Calculated properties

According to r2SCAN with HSE06 band edges, Ti3SiC2 on Ge(001) (remark: this method failed its lab check) has an n-type SBH of 0.46 eV and a p-type SBH of 0.19 eV.

At the r2SCAN+rVV10 with HSE06 band edges level, the Ir₃Ge₇(100)/Zn₂SnO₄(001) [spinel (100)] interface (remark: this method failed a lab check: a barrier's change between two metals on one substrate) shows an n-type SBH of -0.05 eV and a p-type SBH of 2.87 eV.

According to r2SCAN+rVV10 with HSE06 band edges, a film of Ru(0001) on HfO₂(111) (baddeleyite type) has an n-type SBH of 2.09 eV.

According to r2SCAN+rVV10 with HSE06 band edges, the ZrSe₃ monolayer/NbS₂ interface (remark: this method failed a lab check: a barrier's change between two contacts, against spectra) has an n-type SBH of 1.08 eV and a p-type SBH of 0.140 eV.

At the r2SCAN+rVV10 with HSE06 band edges level, a film of Sn(100) on Sr-terminated orthorhombic perovskite-type SrHfO₃(010) shows an n-type SBH of 2.07 eV.

At the r2SCAN+rVV10 with HSE06 band edges level, P63/mmc Ti(0001) on I-42d SiO2(101) (remark: this method failed a lab check: a barrier's change between two metals on one substrate) shows an n-type SBH of 2.54 eV and a p-type SBH of 5.28 eV. Measurements on Ti on SiO2 (amorphous) find a Schottky barrier for electrons of 2.7 eV (film, metal-SiO2-Si(100) tunnel diodes, oxide 2-4 nm, mean value, C-V curves).

According to r2SCAN with HSE06 band edges, a film of NiSi on InAs(100) (remark: this method failed a lab check: a barrier's change between two contacts on one III–V crystal; this method failed a lab check: a barrier's change between two nitrides or other such compounds on Si or Ge) has an n-type SBH of -0.35 eV and a p-type SBH of 0.60 eV.

At the r2SCAN+rVV10 with HSE06 band edges level, the Al(111)/YOF(0001) interface (remark: this method failed a lab check: a barrier's change between two metals on one substrate) shows an n-type SBH of 2.44 eV and a p-type SBH of 4.22 eV.

At the r2SCAN+rVV10 with HSE06 band edges level, the ScNi₂(100)/Cs₂PbCl₆(100) interface (remark: this method failed a lab check: a barrier's change between two metals on one substrate) shows an n-type SBH of 0.599 eV and a p-type SBH of 1.82 eV.

At the r2SCAN+rVV10 with HSE06 band edges level, P-62m TaN(10-10) on C2/c CaAl4O7(100) (remark: this method failed a lab check: a barrier's change between two metals on one substrate) shows an n-type SBH of 2.00 eV and a p-type SBH of 3.88 eV.

At the r2SCAN with HSE06 band edges level, a film of TiAl₂ on AlGaN₂(0001̄) (remark: this method failed its lab check) shows an n-type SBH of 1.20 eV and a p-type SBH of 2.99 eV.

At the r2SCAN with HSE06 band edges level, a film of VNi₂ on GaN(0001̄) (remark: this method failed its lab check) shows an n-type SBH of 0.75 eV and a p-type SBH of 2.40 eV.